Computed values

In3AlSb4 (space group I-42m) by r²SCAN+rVV10 → rms vibrational amplitude of indium along a single axis at T = 298 K 0.123 Å, rms vibrational amplitude of aluminum along a single axis at T = 298 K 0.115 Å, rms vibrational amplitude of antimony along a single axis at T = 298 K 0.112 Å
RbLiTlCl3 (space group P21/m) by HSE06 hybrid DFT → calculated min. direct gap 4.75 eV, calculated E$_g$^SOC 4.57 eV, calculated minimum direct band gap with spin-orbit coupling 4.58 eV
Sr$_2$SnSe$_3$F$_2$ (space group Pnma) by r2SCAN meta-GGA → number of 2p electrons per fluorine atom in filled states 5.8, centroid of the occupied F 2p PDOS (E$_{VBM}$ = 0) -4.32 eV
MgLaPdSi$_2$ (space group F222) by r2SCAN meta-GGA → unit-cell parameter a 5.969 Å, cell length b 5.976 Å, unit-cell edge length c 10.85 Å, mass density 5.594 g/cm3, mean NN distance 2.635 Å, mean interatomic distance between lanthanum and its 16 nearest neighbouring atoms 3.325 Å
NiPt$_2$Se$_6$ (space group C2/m) by HSE06 hybrid DFT → calculated min. direct gap 0.46 eV, calculated E$_g$^SOC 0.13 eV, calculated minimum direct band gap with spin-orbit coupling 0.42 eV
MnSnF$_6$ (space group R$\bar{3}$) by r²SCAN+U → nearest-neighbour bond length d(Sn–F) 1.97 Å, nearest-neighbour bond length d(Mn–F) 2.11 Å
Ba$_2$Cu$_2$CoO$_2$S$_2$ (space group I4/mmm), at 12 GPa by r2SCAN meta-GGA → volume per atom 15.3 Å^3/atom
SrP (space group P$\bar{6}$2m) by r²SCAN+rVV10 → formation energy relative to the convex hull 0.0 meV/atom, cohesion energy 4.00 eV per atom, mass density 3.50 g/cm3
Pt$_3$Ni (space group P4/mmm) by MS-B86bl → net spin moment 0.46 μB per atom
TbPdIn (space group P$\bar{6}$2m), (11$\bar{2}$1) surface, top layer PdIn, then Tb and, on the other side, top layer 2 Pd, then 2 Tb by r2SCAN meta-GGA → mean surface energy γ 1.13 J m-2, isotropic part of the mean tensile surface stress 1.1 N/m
I-42m Ag2BaGeS4(100) on R-3m RbTmS2(0001) by r²SCAN+rVV10 with HSE06 band edges (remark: 4f levels left out) → valence band offset ΔE$_v$ (positive if lower in RbTmS$_2$) -1.31 eV, conduction band offset ΔE$_c$ (positive if lower in RbTmS$_2$) -2.86 eV
La$_2$CoPdN (space group P4/mmm) by r2SCAN meta-GGA → 450 nm reflectance 47 %, 550 nm reflectance 48 %, 633 nm reflectance 50 %, 650 nm reflectance 49 %
Mn$_2$Ni$_3$Pt$_3$ (space group Pmmm) by r2SCAN meta-GGA → volume per atom 13.2 Å^3/atom
AgAuSe$_4$ (space group P2/c) by r2SCAN meta-GGA → elastic modulus c$_{44}$ 14.1 GPa, elastic modulus c$_{55}$ 26.4 GPa, elastic modulus c$_{66}$ 21.4 GPa, elastic modulus c$_{15}$ -2.6 GPa, elastic modulus c$_{25}$ -5.2 GPa, elastic modulus c$_{35}$ 3.6 GPa
Cu$_2$ZnZrS$_2$Te$_2$ (space group Fmm2), at 4 GPa by HSE06 hybrid DFT → calculated energy gap 1.69 eV
cubic Laves phase NbCo$_2$ by r2SCAN meta-GGA → bulk elastic modulus 210 GPa
ZnAl$_2$GeN$_4$ (space group I$\bar{4}$2m), Ga$_{Ge}$, in equilibrium with the phases into which the crystal would decompose by r²SCAN with HSE06 band edges (remark: further charges may be stable) → E$_f$(q = +1, E$_F$ = E$_{VBM}$) 2.55 eV, E$_f$(q = 0, E$_F$ = E$_{VBM}$) 2.36 eV, E$_f$(q = -1, E$_F$ = E$_{VBM}$) 3.25 eV
α-Zr2O(PO4)2 (space group C2/m), holes by r²SCAN + SOC → Seebeck coefficient (1e+18 cm⁻³ doping, 600 K) 782 μV K⁻¹, Seebeck coefficient (1e+19 cm⁻³ doping, 600 K) 584 μV K⁻¹, Seebeck coefficient (1e+20 cm⁻³ doping, 600 K) 386 μV K⁻¹, Seebeck coefficient (1e+21 cm⁻³ doping, 600 K) 192 μV K⁻¹
NaNi2Al (space group P63/mmc) by r2SCAN meta-GGA → mean E$_{vac}$ for a set of vacancies 1.37 eV
TaF$_5$ (space group Pnma) by r²SCAN+rVV10 → electron DOS effective mass 9.8 m₀, electron effective density of states (Nc) at 300 K 7.7e+20 cm^-3, E$_{CB2}$ − E$_{CB1}$ 0.00 eV, effective mass (holes) 10 m₀, hole DOS effective mass 13 m₀, effective valence band density of states (300 K) 1.2e+21 cm^-3
HfFe2In (space group P4/mmm) by DFT-LDA → ΔH$_f$ -0.13 eV per atom
NbAsTe (space group C2/m), Mo$_{Nb}$, 1 in 10 by PET-MAD-S 1.6 (machine-learned potential) → substitution energy 1.45 eV
AgAsTeO6 (space group P-31c), holes by HSE06 + SOC → maximum power factor per unit relaxation time (PF/τ) at 300 K 49 ×10¹⁰ W/(m K² s), maximum power factor per unit relaxation time (PF/τ) at 600 K 63 ×10¹⁰ W/(m K² s)
YCoAl (space group Pnma) by r2SCAN meta-GGA (remark: metallic, and in good metals electrons carry most of the heat) → ratio of bulk modulus to shear modulus 1.81, longitudinal sound velocity 5.15 km s⁻¹, transverse speed of sound 2.91 km s⁻¹, v$_m$ 3.23 km s⁻¹, Debye temp. 368 K, minimum lattice contribution to the thermal conductivity 0.89 W/(m·K)